Computed values

- CaPd2Sn (P63/mmc): r2SCAN lattice constant a 4.568 Å, lattice constant c 9.233 Å
- Ba2La4SO7 (R3m), +4.5% biaxial strain in the (0001) plane: HSE06 lattice constant a 7.888 Å, lattice constant c 17.76 Å, density 5.073 g/cm³, mean distance to the nearest neighbour 2.492 Å, shortest distance from La to its first shell of neighbours 2.432 Å, longest distance from La to its first shell of neighbours 2.602 Å